vdW-DF3-opt2 gives Nb2Se (P4/nmm) a net moment per formula unit of 0.00 μB.

DFT-PBEsol predicts that Ni5Pd (R32) (remark: another spin order may be lower) has a magnetic moment of 3.61 μB/formula unit.

DFT-r2SCAN gives CaPd4Sb4SrTi2 (I-4) a magnetic moment of 0.00 μB per formula unit.

DFT-HSE06 gives C2CsFeO6 (R-3) a net moment m per formula unit of 0.00 Bohr magnetons.

DFT (LDA) gives FeGe2NiO6 (R-3) (remark: not the ground state) a magnetic moment per formula unit of 4.22 μB.

DFT (LDA) predicts that Mn2Np (Fd-3m) (remark: doubtful) has a net moment per formula unit of 0.37 μB.

DFT-r2SCAN gives alpha-AlH4Li a M_tot of 0.00 μB per formula unit.

DFT-r2SCAN gives CDyOTm (R3m) (remark: 4f moments left out) a net magnetic moment of 0.00 μB per formula unit.

DFT-r2SCAN gives MgMo2O10P2 (P1) (remark: other calculations of this phase find no net moment) a net moment of 4.00 μB/formula unit.

PBE+D3(BJ) predicts that S4SnV (P-3m1) (remark: another spin order may be lower) has a total magnetic moment per formula unit of 1.00 μB.

r²SCAN+U predicts that F6MnTl2 (F-43m) has a total magnetic moment per formula unit of 0.00 μB.

DFT-r2SCAN gives Pt4SbSn3YZr3 (P-43m) a magnetic moment of 0.00 μB/formula unit.

DFT-PBE gives AsBaCo (P6_3/mmc) a magnetic moment of 1.30 μB per formula unit.

r²SCAN+rVV10 predicts that Ba2CdTe3 (Pnma) has a total spin moment of 0.00 μB/formula unit.

DFT-r2SCAN predicts that CoGe2Pr (Cmcm) (remark: 4f moments left out) has a net magnetic moment of 0.00 μB/formula unit.

DFT-r2SCAN gives Sr2CuO3 (Immm) a M_tot of 0.00 μB per formula unit.